[the study of adsorption in HSE06+D4 (starting from r²SCAN's structures)] cubic NiCdBi (space group F-43m), (110) face: adsorption energy of hydrogen from HSE06 with the D4 dispersion correction = -0.301 eV
[the study of adsorption in HSE06+D4 (starting from r²SCAN's structures)] tetragonal Pd5AlP (space group P4/mmm), (112) face: adsorption energy of hydrogen from HSE06 with the D4 dispersion correction = -0.88 eV, adsorption energy of sulfur from HSE06 with the D4 dispersion correction = -1.59 eV, hydrogen adsorption energy minus sulfur adsorption energy using HSE06 with the D4 dispersion correction = 0.71 eV